{"formula": "half-Heusler PtSbSc", "xc": "r2SCAN", "r2SCAN high-frequency relative permittivity": 15.99}
{"formula": "KSbSeS", "sg": "C2", "xc": "r2SCAN+rVV10", "energy above the convex hull [meV/atom]": 10, "cohesive energy [eV atom⁻¹]": 3.21, "mass per unit volume [g cm⁻³]": 3.70, "heat of formation with spin-orbit effects included [eV atom⁻¹]": -0.827}
{"formula": "niobium germanium carbide MAX phase", "xc": "optB88-vdW", "density of states within about 0.2 eV of the Fermi energy [states/eV per atom]": 0.392}
{"formula": "BaSi2", "sg": "P4332", "case": "+1.2% biaxial strain in the (001) plane", "xc": "PET-OMat-S (machine-learned potential)", "lowest zone-center optical phonon frequency (negative if imaginary) [cm^-1]": 52.97}